Calculated properties

formula	space group	theory	remark	energy of mixing from Al2Te2S3 and Al2Se2S3 in the C2/m structure [meV/atom]
Al2S3SeTe	Cm	PBEsol+D3	doubtful: it includes the strain energy of another functional's geometry	-0.280